hercynite (FeAl2O4)
functional: optB86b-vdW
volume of the unit cell: 544.9 Å³
number of atoms in the cell: 56
volume per atom: 9.730 Å³